1. a-La₀.₅₉Si₀.₄₁O₁.₁₅₇N₀.₃₆₅: HSE (remark: a learned potential made the glass) computed band gap Eg including band-tail states 4.182 eV
2. amorphous 73.7SiO₂·17Al₂O₃·9.4MgO: HSE (remark: a learned potential made the glass) computed band gap Eg including band-tail states 5.786 eV
3. a-Si₀.₅₅Ta₀.₄₅O₁.₆₇₄N₀.₃₆₇: HSE (remark: a learned potential made the glass) computed band gap Eg including band-tail states 3.659 eV
4. amorphous 84SiO₂·10.5Sc₂O₃·5.5TiO₂: r²SCAN (remark: a learned potential made the glass) computed band gap Eg including band-tail states 3.824 eV
5. a-Al₀.₄₇Si₀.₄Sr₀.₁₃O₁.₂₃N₀.₂₇: r²SCAN (remark: a learned potential made the glass) computed band gap Eg including band-tail states 3.317 eV
6. amorphous Si63Ta30Y7 oxide: HSE (remark: a learned potential made the glass) computed band gap Eg including band-tail states 4.972 eV
7. amorphous Si58Mg22Ta20 oxynitride with 23% N: HSE (remark: a learned potential made the glass) computed band gap Eg including band-tail states 3.862 eV
8. amorphous 80.2SiO₂·15La₂O₃·4.8Ta₂O₅: r²SCAN (remark: a learned potential made the glass) computed band gap Eg including band-tail states 4.325 eV